Simulation summary

RbCoTeO6 (space group P312)
functional: r2SCAN+U
sizes of spin moments (with spin-orbit coupling, Co): 1.60 μB
net spin moment (with spin-orbit coupling): 2.00 μB per formula unit

LiAcCrH6 (space group P-6m2)
functional: r²SCAN
sizes of spin moments (with spin-orbit coupling, Cr): 1.97 μB
net spin moment (with spin-orbit coupling): 2.71 μB per formula unit

Cs2ReO2Cl4 (space group I4/mmm)
functional: r2SCAN+rVV10
sizes of spin moments (with spin-orbit coupling, Re): 0.36 μB